trigonal ordered Ga0.875Al0.125Se (space group P3m1, no. 156) | rVV10 | lowest optical-branch frequency at the BZ center (negative for an imaginary mode) 12.38 cm⁻¹